Calculations on tetragonal Cs2NaTaSe4 (cesium sodium tantalum selenide) (I-42m, No. 121) with r2SCAN yield a unit cell volume (Z = 2) of 569.8 Å³ and a volume per atom of 35.61 Å³.
Calculations on monoclinic CrFeBr4 (chromium iron bromide) (Cm, No. 8) with rev-vdW-DF2 yield a unit cell volume of 299.9 Å³ and a number of formula units Z of 2.
With r2SCAN, we obtain for tetragonal AgCu2VSe4 (silver copper vanadium selenide) (P-42m, No. 111) a cell volume V of 191.6 Å³, a number of formula units Z of 1 and a volume per atom of 23.95 Å³.
Calculations on Li3TaSe2Te2 (Cmm2) with MACE-MPA-0 (machine-learned potential) yield a unit cell volume of 540.8 Å³ and a number of atoms in the cell of 16.
With r2SCAN, we obtain for orthorhombic LaBiO2Te (Fmm2, No. 42) a cell volume V (20 atoms) of 426.2 Å³.
Calculations on hexagonal Hf6BSb2 (P-62m, No. 189) with r2SCAN yield a conventional cell volume of 177.4 Å³, a number of formula units Z of 1 and a volume per atom of 19.71 Å³.
Calculations on tetragonal TaPd2Pt intermetallic (I-4m2, No. 119) with r2SCAN yield a cell volume of 122.4 Å³, a number of formula units Z of 2 and a volume per atom of 15.30 Å³.
Calculations on MgSiO3 post-perovskite (Cmcm) with rigid-ion Morse (force field) yield a volume of the unit cell of 174.0 Å³ and a number of atoms in the cell of 20.
With PET-OMAD-S (machine-learned potential), we obtain for tetragonal MgCu2SiS4 (I-42m, No. 121) a unit cell volume of 291.8 Å³, a number of atoms in the cell of 16 and a volume per atom of 18.24 Å³.
With PBE, we obtain for trigonal AlIn5N6 (aluminum indium nitride) (P31m, No. 157) a unit cell volume of 180.3 Å³ and a number of atoms in the cell of 12.
Calculations on orthorhombic CsSc(SeO3)2 (Pnma, No. 62) with HSEsol yield a unit cell volume of 682.4 Å³ and a number of atoms in the cell of 40.
With SevenNet-l3i5 (machine-learned potential), we obtain for double perovskite La2FeCoO6 (R-3, No. 148) a unit-cell volume (hexagonal axes) of 362.4 Å³ and a number of formula units Z of 3.
With r2SCAN, we obtain for δ-lithium aluminum oxide a unit-cell volume of 124.0 Å³ and a number of formula units Z of 4.
Calculations on monoclinic Ca3AuGe3 (calcium gold germanide) (C2/m, No. 12) with r2SCAN yield a volume of the unit cell of 650.2 Å³ and a number of atoms in the cell of 28.
Calculations on tetragonal BaAgTeF (P4/nmm, No. 129) with PBEsol yield a volume of the unit cell (8 atoms) of 190.5 Å³.
With r2SCAN, we obtain for Ti5MoZn4 (P4/mmm) a cell volume of 155.5 Å³, a number of formula units Z of 1 and a volume per atom of 15.55 Å³.
With HSE06, we obtain for tetragonal BaMgBiH (barium magnesium bismuth hydride) (P4/nmm, No. 129) a unit cell volume of 212.4 Å³ and a number of atoms in the cell of 8.
Calculations on tetragonal Na7NbSiSe8 (P-4, No. 81) with r2SCAN yield a volume of the conventional unit cell (17 atoms) of 448.8 Å³ and a volume per atom of 26.40 Å³.
Calculations on orthorhombic NbMo5 intermetallic (Cmmm, No. 65) with LDA yield a unit cell volume (Z = 2) of 185.0 Å³.
With rigid-ion Morse (force field), we obtain for α-quartz silica (P3221, No. 154) a unit cell volume (9 atoms) of 114.1 Å³.
Calculations on orthorhombic Ti2Ru5B3 (titanium ruthenium boride) (Pnma, No. 62) with r2SCAN yield a conventional cell volume of 470.0 Å³, a number of formula units Z of 4 and a volume per atom of 11.75 Å³.
Calculations on rhombohedral ScInSb2Te6 (R3m, No. 160) with LDA yield a unit cell volume (hexagonal axes) of 905.7 Å³ and a number of atoms in the cell of 30.
With SCAN, we obtain for trigonal PbGe (lead germanide) (P-3m1, No. 164) a unit-cell volume (Z = 4) of 253.3 Å³.
With PET-OMAD-S (machine-learned potential), we obtain for trigonal In3AsSb2 (P3m1, No. 156) a volume of the unit cell of 194.6 Å³, a number of atoms in the cell of 6 and a volume per atom of 32.44 Å³.